| Compound | Space group | Method | Elastic stiffness constant C44 [GPa] | Elastic stiffness constant C55 [GPa] | Elastic stiffness constant C66 [GPa] |
|---|---|---|---|---|---|
| orthorhombic NbNiSi | Pnma, #62 | r²SCAN | 140 | 93.5 | 101 |